Calculated properties

hybrid DFT (HSE06) run on Na as an interstitial at the interface of SiO2 on Si(110), abrupt model, 1.59×10¹⁴ per cm² (remark: a lone dopant may differ; an idealized interface; this method failed its lab check) finished: segregation energy (from the interior of Si) = -2.46 eV
DFT (r2SCAN) run on PdSi6 (C2/m, No. 12) finished: volume = 19.3 Å³ per atom
r2SCAN+U run on Cu3TiO4 (P21/c) finished: energy above hull = 65 meV/atom, density = 5.51 g/cm³
DFT (r2SCAN) run on La3SbO4Cl4 (Pmm2, No. 25) finished: distance to the next valence band = 0.73 eV
DFT (r2SCAN) run on HfZrTiIn (P4/nmm, No. 129) finished: states at the Fermi level per eV per atom of its element (Hf 5d) = 0.95, states at the Fermi level per eV per atom of its element (Zr 4d) = 0.71, states at the Fermi level per eV per atom of its element (Ti 3d) = 1.36, states at the Fermi level per eV per atom of its element (In 5s) = 0.043, states at the Fermi level per eV per atom of its element (In 5p) = 0.41
r2SCAN+rVV10 run on a-SnO2–Ga2O3–HfO2 (60 mol% SnO2, 17.6 mol% Ga2O3, 22.4 mol% HfO2) (remark: a learned potential made the glass) finished: harmonic heat capacity (500 K) = 0.436 J/(g K), harmonic heat capacity (600 K) = 0.451 J/(g K)
hybrid DFT (HSE06) run on magnesium germanide (P-62m, No. 189) finished: theoretical band gap = 0.00 eV [experimental value: Mg2Ge (antifluorite, Fm-3m): band gap = 0.54 eV (298 K, indirect)]
hybrid DFT (HSE06) run on Cu3In3Ta2S8 (C2, No. 5) finished: theoretical band gap = 2.68 eV